{"compound": "SrInSn2", "space_group": "I4/mcm", "method": "r²SCAN+rVV10, from the optical spectrum", "free-carrier plasma energy [eV]": 4.44}
{"compound": "InGa2AlAs4", "space_group": "P-4m2", "method": "PBE+D3", "electron effective mass [mₑ]": 0.03}
{"compound": "tetragonal LaB2C2", "space_group": "No. 127", "method": "PBEsol, quasi-harmonic to first order", "mean linear thermal expansivity at 300 K calculated with the PBEsol functional [ppm/K]": 5.2, "DFT-PBEsol average linear TEC in the range 300–1000 K [ppm/K]": 6.5, "average Grüneisen parameter at 300 K (PBEsol)": 1.12, "isochoric thermal pressure coefficient at 300 K calculated with the PBEsol functional [MPa/K]": 2.39, "axial thermal expansivity α_a at T = 300 K using the PBEsol functional [ppm/K]": 1.0, "PBEsol thermal expansion coefficient of lattice parameter b at T = 300 K [ppm/K]": 1.0}
{"compound": "zinc-blende gallium arsenide", "space_group": "No. 216", "system": "uniaxial [110] strain of +2.4%", "method": "GW (G₀W₀@PBE)", "computed bandgap energy [eV]": 1.09, "experiment": "unstrained GaAs (cubic, F-43m): band gap 1.35 eV"}
{"compound": "trigonal TaSiC2", "space_group": "No. 156", "method": "MACE-MPA-0 (machine-learned potential)", "lowest Γ-point phonon frequency excluding acoustic modes (imaginary reported as negative) [1/cm]": 131.2}
{"compound": "cubic barium oxide (BaO)", "space_group": "No. 225", "system": "lattice parameters set to SrO values", "method": "GLLB-SC", "electron effective mass [mₑ]": 0.47, "experiment": "unstrained BaO (phase not stated): electron mass 0.86 m_e (500 to 700 K, polaron, Hall mobility)"}
{"compound": "GdSbO4", "space_group": "I41/a", "method": "r²SCAN+rVV10", "largest local moment [Bohr magnetons]": 6.88, "μ_0M [T]": 0.00, "energy of the lowest non-ferromagnetic order relative to the ferromagnetic state [meV per magnetic atom]": -1}
{"compound": "orthorhombic TlLaHf2S6", "space_group": "No. 31", "method": "r²SCAN+rVV10", "formation energy per atom [eV atom⁻¹]": -1.82}
{"compound": "SrMg2Sb2", "space_group": "P-3m1", "system": "on the lattice of SrMg2Bi2", "method": "DFT-PBEsol", "lowest Γ-point phonon frequency excluding acoustic modes (imaginary reported as negative) [1/cm]": 69.78, "average high-frequency dielectric constant": 10.29, "static refractive index n(0) averaged over directions": 3.208}
{"compound": "RbSiHF6", "space_group": "P1", "method": "DFT-HSE06", "computed bandgap energy [eV]": 9.32}
{"compound": "tetragonal Hg(CN)2", "space_group": "No. 122", "method": "r²SCAN, of the electrons alone, at long wavelengths", "optical birefringence": 0.171, "index of refraction": 1.644, "experiment": "refractive index 1.645 (at 589 nm, 298 K)"}
{"compound": "orthorhombic K5BP2Cl2", "space_group": "No. 65", "method": "r²SCAN+rVV10", "volume per atom [Å^3/atom]": 30.5}